First-principles data

crystal; symmetry; functional; result
LaRhTe; F-43m; vdW-DF3-opt1; unit cell volume (Z = 4) 301.6 Å³
Cu5Al3; P3m1; DFT-r2SCAN; volume of the unit cell (8 atoms) 103.6 Å³
BaPtZn; P6_3/mmc; HSE12; cell volume V (Z = 2) 159.0 Å³
Ba2PdPt4Ge3; P-4m2; DFT-r2SCAN; unit-cell volume (10 atoms) 208.7 Å³
Li5Si2; R-3m; r²SCAN+rVV10; "unit cell volume (hexagonal axes) 297.6 Å³; number of formula units Z 3"
bismuth selenide; P6_3mc; rev-vdW-DF2; "unit cell volume 292.9 Å³; number of atoms in the cell 10; volume per atom 29.29 Å³"
PdNi; R-3m; DFT-PBEsol; unit cell volume (hexagonal axes, 6 atoms) 76.50 Å³
MgZr3Ir2NiGa2; Amm2; DFT-r2SCAN; unit cell volume (Z = 2) 308.3 Å³
Zr2PdSi2; C2/m; SevenNet-0 (machine-learned potential); "volume of the conventional unit cell (Z = 4) 347.9 Å³; volume per atom 17.39 Å³"
Heusler Pd2HfAl; Fm-3m; HSE06+D3; "volume of the unit cell (16 atoms) 250.1 Å³; volume per atom 15.63 Å³"
Rb2NaCdF6; Fm-3m; DFT-r2SCAN; unit cell volume (Z = 4) 658.2 Å³
HfCoPtSi2; I-4m2; MACE-MPA-0 (machine-learned potential); "volume of the unit cell 145.5 Å³; number of formula units Z 2"
hexagonal Pd2Ge; -; revPBE+D3; "cell volume V 130.6 Å³; number of atoms in the cell 9; volume per atom 14.51 Å³"
CdMgSSe; P3m1; PBE+D3(BJ); "cell volume 202.1 Å³; number of formula units Z 2"
alpha-beryllium iodide; -; PBE+D3(BJ); "conventional cell volume (12 atoms) 400.6 Å³; volume per atom 33.38 Å³"
TiZr5N6; C2/m; DFT-PBE; "volume of the conventional unit cell 282.4 Å³; number of atoms in the cell 24; volume per atom 11.76 Å³"